ScCuSn [P6<sub>3</sub>mc] | DFT (PBEsol) | unit cell volume (6 atoms): 111.2 Å³
ScRhIn<sub>5</sub> [P4/mmm] | r²SCAN+D3(BJ)-ATM | unit cell volume: 150.5 Å³ | number of formula units Z: 1
Cu3Au-type Pt<sub>3</sub>Sn | DFT (PBE) | unit cell volume (4 atoms): 66.82 Å³
Ba<sub>6</sub>GaBiO<sub>2</sub> [P4/mmm] | r2SCAN meta-GGA | unit cell volume (Z = 1): 323.6 Å³
palladium(IV) oxide (PdO<sub>2</sub>) [Pnnm] | rev-vdW-DF2 | unit cell volume: 63.60 Å³ | number of formula units Z: 2 | volume per atom: 10.60 Å³
Li<sub>2</sub>MgPdF<sub>6</sub> [P1] | r2SCAN meta-GGA | unit cell volume: 113.1 Å³ | number of formula units Z: 1
Ta<sub>3</sub>WN<sub>4</sub> [P-6m2] | r2SCAN meta-GGA | unit cell volume: 84.88 Å³ | number of atoms in the cell: 8
KNaZn2As2 [P-3m1] | PET-OMat-S (machine-learned potential) | unit cell volume: 150.4 Å³ | number of atoms in the cell: 6
La2CuSiN4 [P1] | r2SCAN meta-GGA | unit cell volume (Z = 10): 1203 Å³
HfZrMo<sub>2</sub>O<sub>8</sub> [C222] | r2SCAN meta-GGA | unit cell volume (24 atoms): 324.9 Å³
SiSn [P6<sub>3</sub>mc] | r2SCAN meta-GGA | unit cell volume: 435.4 Å³ | number of formula units Z: 8
Ga<sub>2</sub>TeSe<sub>4</sub> [I4/m] | HSE06 hybrid DFT | unit cell volume: 379.8 Å³ | number of atoms in the cell: 14 | volume per atom: 27.13 Å³
cobaltous chloride (CoCl<sub>2</sub>) [P-3m1] | rev-vdW-DF2 | unit cell volume (Z = 1): 59.53 Å³
TiFe<sub>5</sub> [Cmmm] | r2SCAN meta-GGA | unit cell volume: 145.9 Å³ | number of formula units Z: 2 | volume per atom: 12.16 Å³
Si<sub>4</sub>BC<sub>4</sub>P [P3m1] | r2SCAN meta-GGA | unit cell volume (10 atoms): 106.8 Å³
Hf<sub>4</sub>Si<sub>3</sub>GeS<sub>4</sub> [I-42m] | PET-OMAD-S (machine-learned potential) | unit cell volume: 393.1 Å³ | number of formula units Z: 2
zircon-type gadolinium orthovanadate | MACE-MPA-0+D3(BJ) (machine-learned potential) | unit cell volume (24 atoms): 337.1 Å³
C<sub>14</sub>H<sub>6</sub>N<sub>6</sub>Se [P-1] | rev-vdW-DF2 | unit cell volume: 573.5 Å³ | number of atoms in the cell: 54
Ac<sub>2</sub>InTe [R-3m] | r²SCAN+rVV10 | unit cell volume (hexagonal axes): 463.7 Å³ | number of atoms in the cell: 12 | volume per atom: 38.64 Å³
TiVGe [P4/nmm] | TM | unit cell volume: 88.91 Å³ | number of atoms in the cell: 6
Ba<sub>3</sub>Si<sub>6</sub>O<sub>12</sub>N<sub>2</sub> [P-3] | HSE06 hybrid DFT | unit cell volume (23 atoms): 320.2 Å³ | volume per atom: 13.92 Å³
Ba<sub>2</sub>Mg<sub>4</sub>SbAsBi<sub>2</sub> [Cm] | HSE06 hybrid DFT | unit cell volume (20 atoms): 635.5 Å³ | volume per atom: 31.78 Å³
Cu<sub>3</sub>InP<sub>2</sub>O<sub>8</sub> [C2/m] | MACE-MPA-0 (machine-learned potential) | unit cell volume: 341.9 Å³ | number of formula units Z: 2 | volume per atom: 12.21 Å³
TiTaRe<sub>4</sub> [F-43m] | PET-OMAD-S (machine-learned potential) | unit cell volume: 383.4 Å³ | number of formula units Z: 4 | volume per atom: 15.98 Å³